First-principles data

spin-polarised G₀W₀@HSE06 gives double perovskite Ba2NiWO6 an energy of the lowest unoccupied d state relative to the CBM (G0W0 on HSE06) of 0.00 eV.